Simulation summary

- HfZr₂Pd [P4/mmm, #123]: r2SCAN meta-GGA Hf 5d contribution to N(EF) in states per eV per Hf atom 0.58, Zr 4d contribution to N(EF) in states per eV per Zr atom 0.99, Pd 4d contribution to N(EF) in states per eV per Pd atom 0.23
- Pd₆ZnAl₅ [Immm, #71]: r2SCAN meta-GGA Pd 4d contribution to N(EF) in states per eV per Pd atom 0.20, Zn 3d contribution to N(EF) in states per eV per Zn atom 0.007, Al 3p contribution to N(EF) in states per eV per Al atom 0.32